{"compound": "La8P3PtTe4", "space_group": "No. 166", "method": "r²SCAN+rVV10", "theoretical E_g [eV]": 0.00}
{"compound": "Hg4Se2Te3Zn", "space_group": "No. 44", "method": "SOGGA", "volume per atom [A^3/atom]": 30.4}
{"compound": "InO5RuSr", "space_group": "No. 15", "method": "DFT (r2SCAN)", "calculated density [g/cm³]": 5.42, "decomposition energy ΔE_d (compound minus competing phases) [meV per atom]": 43, "cohesive energy per atom [eV/atom]": 4.98}
{"compound": "Fe8Ni", "space_group": "No. 139", "method": "DFT (PBEsol)", "minority-spin electron-phonon coupling constant λ": 0.56, "minority-spin transport electron-phonon coupling constant": 0.63}
{"compound": "CaLa2P2", "space_group": "P4/mbm", "method": "r²SCAN+rVV10", "Ca 3d projected DOS at the Fermi level (states/eV per Ca atom)": 0.25, "La 5d projected DOS at the Fermi level (states/eV per La atom)": 0.46, "La 4f projected DOS at the Fermi level (states/eV per La atom)": 0.049, "P 3p projected DOS at the Fermi level (states/eV per P atom)": 0.051}
{"compound": "SrV2F12", "space_group": "P-4m2", "method": "r²SCAN+rVV10 shifted to the HSE06 gap", "absorption threshold for vertical transitions at α = 1 μm⁻¹ [eV]": 5.03, "theoretical absorption onset relative to the band gap [eV]": 0.20, "absorption threshold for vertical transitions at α = 10 μm⁻¹ [eV]": 5.11, "absorption coefficient at 589 nm from direct transitions [per μm]": 0.00, "photovoltaic efficiency limit of a 0.5 μm film from direct optical transitions [%]": 0.0}
{"compound": "Ba2Bi2Sn", "space_group": "No. 36", "method": "r²SCAN+rVV10", "effective mass of holes in the b direction [m_e]": 0.15, "effective hole mass parallel to a [m_e]": 0.16, "m_h* (∥ c) [m_e]": 1.0}
{"compound": "As2Ba3O", "space_group": "No. 55", "system": "at 300 K", "method": "r²SCAN+rVV10", "phononic part of the thermal conductivity for heat flow along the crystallographic a axis [W/(m K)]": 0.80, "κ_L along b [W/(m K)]": 0.72, "lattice thermal conductivity κ_l in the c direction [W/(m K)]": 1.4}
{"compound": "OZn", "method": "DFT (r2SCAN)", "temperature derivative of the valence band maximum energy at 300 K without thermal expansion [meV/K]": 0.20, "ZPR_v at fixed lattice constants [meV]": 141, "phonon-induced shift of the valence band top at T = 300 K in a fixed cell [meV]": 178}
{"compound": "BMnSi", "space_group": "No. 11", "method": "DFT (r2SCAN)", "single-crystal elastic constant C44 [GPa]": 208, "single-crystal elastic constant C55 [GPa]": 187, "single-crystal elastic constant C66 [GPa]": 155, "single-crystal elastic constant C15 [GPa]": -17.0, "single-crystal elastic constant C25 [GPa]": 0.6, "single-crystal elastic constant C35 [GPa]": -9.2}
{"compound": "BaMgAs2", "space_group": "I4/mmm", "method": "r²SCAN+rVV10", "reflectance at a wavelength of 450 nm [%]": 24, "reflectance at a wavelength of 550 nm [%]": 14, "reflectance at a wavelength of 633 nm [%]": 32, "reflectance at a wavelength of 650 nm [%]": 41}
{"compound": "La5B4N9", "space_group": "Pbcm", "method": "DFT (r2SCAN)", "rigidity modulus [GPa]": 67.5, "Young's modulus [GPa]": 173, "Poisson ratio (ν)": 0.28, "calculated density [g/cm³]": 6.01, "bulk modulus [GPa]": 133, "universal anisotropic index": 0.14, "lab value": "La5B4N9 (orthorhombic): density 6 g/cm³ (single crystal, X-ray density)"}